Task: estimate the SevenNet-l3i5 (machine-learned potential) result for tetragonal Mn4Fe2PbSn (P-4m2) (remark: not the ground state; doubtful: it relaxed to a cell whose proportions differ from the given one's by over 8%).
Answer: minimum optical phonon frequency ω_min at the Γ point (imaginary modes negative) 78.46 1/cm

Q: What does r²SCAN+U and HSE06 give for orthorhombic KVO(PO4) (P2_12_12_1) (remark: signs depend on the cell's orientation)?
A: The piezoelectric coefficient d14 is -4.3 pC/N, the piezoelectric coefficient d25 is -3.7 pC/N and the piezoelectric coefficient d36 is -2.8 pC/N.

Task: estimate the r²SCAN+U result for NiMnSc2O6 (P21/c).
Answer: Curie point temperature 21 K, mean-field transition temperature TMF 35 K, Curie–Weiss θ 34 K, energy width of the spin-wave spectrum 16 meV, spin-wave stiffness constant D 8.0 meV Å² and magnetic exchange stiffness (Aex) 0.16 pJ/m

Task: estimate the r2SCAN result for tetragonal Y2Au4Zn3Al (P-4m2).
Answer: avg. Bader vol. (Y) 16.6 Å³, avg. Bader vol. (Au) 26.9 Å³, avg. Bader vol. (Zn) 14.6 Å³ and avg. Bader vol. (Al) 9.0 Å³

Task: estimate the r²SCAN and r²SCAN+rVV10 result for orthorhombic BaBi2Te4 (Cmcm) (remark: has imaginary modes).
Answer: ion-clamped dielectric constant 16.4, n 4.05, optical anisotropy Δn 0.702, sub-bandgap reflectance 0.365, electronic part of the polarisability (αel) 51.9 Å³ per formula unit and maximum polar LO phonon wavenumber 148 1/cm

Q: What does HSE06 + SOC give for Sn5SeS4 (C2/m)?
A: The undoped Seebeck coefficient along the best-conducting direction at 300 K is -50 μV K⁻¹, the undoped Seebeck coefficient along the best-conducting direction at 600 K is -28 μV K⁻¹, the undoped Seebeck coefficient along the best-conducting direction at 900 K is -15 μV K⁻¹, the undoped Seebeck coefficient along the second-best conducting direction at 300 K is -42 μV K⁻¹, the undoped Seebeck coefficient along the second-best conducting direction at 600 K is -23 μV K⁻¹ and the undoped Seebeck coefficient along the second-best conducting direction at 900 K is -12 μV K⁻¹.

Task: estimate the rev-vdW-DF2 result for tetragonal Mo4Al (I4/m) (remark: doubtful: it includes the strain energy of another functional's geometry).
Answer: enthalpy of formation -0.11 eV atom⁻¹

Q: What does r2SCAN give for cubic CrRh3S4 (P-43m)?
A: The ε2^inter(0.5 eV) is 34, the ε2^inter(0.75 eV) is 26, the ε2^inter(1 eV) is 18, the ε2^inter(1.25 eV) is 9.8, the ε2^inter(1.5 eV) is 17 and the ε2^inter(2 eV) is 22.

Task: estimate the r²SCAN+D3 result for amorphous Ge24Se76 (remark: a learned potential made the glass).
Answer: per-atom formation energy -0.128 eV atom⁻¹

Task: estimate the HSE06 + SOC result for the junction between InxAl1−xAs (x = 0.5) and In0.6875Al0.3125As0.375P0.625 on a (001) In0.75Al0.25P substrate.
Answer: conduction-band edge of the second layer above that of the first layer 0.002 eV, valence-band edge of the first layer above that of the second layer 0.181 eV, theoretical bandgap of the first layer 1.485 eV and theoretical bandgap of the second layer 1.669 eV

Q: What does LDA give for Ga incorporated on the Zn sublattice in orthorhombic MgZnSn (Cmc2_1) (1-in-8 replacement) (remark: doubtful: it includes the strain energy of another functional's geometry)?
A: The energy of substitution is 0.14 eV.

Q: What does r2SCAN give for tetragonal B3N2P (I-4m2)?
A: The minimum optical phonon frequency ω_min at the Γ point (imaginary modes negative) is 367.5 1/cm.